First-principles data

r2SCAN gives Zr3GeO8 in P-43m a volume of the conventional unit cell (Z = 1) of 130.2 Å³.
MACE-MPA-0 (machine-learned potential) predicts that C14 TaV2 has a volume of the conventional unit cell (12 atoms) of 182.0 Å³.
r2SCAN gives Dy4Ni10Ga21 in #12 a volume of the conventional unit cell (70 atoms) of 1053 Å³.
r²SCAN+rVV10 gives Rb3InPu3S8 in #166 a volume of the conventional unit cell (hexagonal axes) of 1303 Å³ and a number of atoms in the cell of 45.
r2SCAN predicts that CsKNH5 in Cm has a volume of the conventional unit cell (Z = 2) of 289.1 Å³.
r²SCAN+rVV10 predicts that Pt2CuSn4 in #166 has a volume of the conventional unit cell (hexagonal axes) of 441.2 Å³ and a number of atoms in the cell of 21.
r²SCAN+U gives TlFeF6 in #163 a volume of the conventional unit cell of 219.7 Å³ and a number of atoms in the cell of 16.
r2SCAN gives Ru7Rh2Ni in #156 a volume of the conventional unit cell of 132.9 Å³ and a number of formula units Z of 1.
r2SCAN gives rock salt CrN in #225 (remark: not the ground state) a volume of the conventional unit cell (8 atoms) of 73.62 Å³.
PBEsol gives ilmenite-type LiAsO3 a volume of the conventional unit cell (hexagonal axes) of 289.3 Å³ and a number of formula units Z of 6.
Stillinger-Weber (force field) gives Cd4STe3 in R3m a volume of the conventional unit cell (hexagonal axes) of 756.3 Å³ and a number of formula units Z of 3.
r2SCAN gives ZrNbMn4 in R3m a volume of the conventional unit cell (hexagonal axes, Z = 3) of 283.3 Å³ and a volume per atom of 15.74 Å³.
HSE06 predicts that La4Ga2O in I4/mmm has a volume of the conventional unit cell of 390.9 Å³, a number of formula units Z of 2 and a volume per atom of 27.92 Å³.
optB88-vdW predicts that bcc Au has a volume of the conventional unit cell (2 atoms) of 36.61 Å³.
r2SCAN predicts that CdBe3Te4 in #121 has a volume of the conventional unit cell (Z = 2) of 406.6 Å³ and a volume per atom of 25.41 Å³.
rMS-RPBEl gives Ti4GeC2S in #187 a volume of the conventional unit cell of 103.9 Å³, a number of formula units Z of 1 and a volume per atom of 12.99 Å³.
PET-OMAD-S (machine-learned potential) predicts that BaCaCd2Bi4 in Imma has a volume of the conventional unit cell of 967.4 Å³ and a number of formula units Z of 4.
r2SCAN gives Cu3(PO4)2 in R3 a volume of the conventional unit cell (hexagonal axes) of 461.8 Å³ and a number of atoms in the cell of 39.
PET-OMat-S (machine-learned potential) gives Y3Sc2GaN6 in #156 a volume of the conventional unit cell of 153.7 Å³, a number of formula units Z of 1 and a volume per atom of 12.81 Å³.
LDA gives ZrTi3O8 in #10 a volume of the conventional unit cell (12 atoms) of 128.3 Å³ and a volume per atom of 10.69 Å³.
r²SCAN+rVV10 predicts that La4Bi3 in I-43d has a volume of the conventional unit cell of 958.4 Å³, a number of formula units Z of 4 and a volume per atom of 34.23 Å³.
PBEsol gives TaMo3C2N2 in P-6m2 a volume of the conventional unit cell of 81.81 Å³ and a number of formula units Z of 1.
SevenNet-0+D3(BJ) (machine-learned potential) predicts that SrPdO3 in #63 (remark: doubtful: it relaxed to a cell whose proportions differ from the given one's by over 8%) has a volume of the conventional unit cell (Z = 4) of 244.8 Å³.
r2SCAN gives NaCd11In2 in #72 a volume of the conventional unit cell of 1359 Å³ and a number of formula units Z of 4.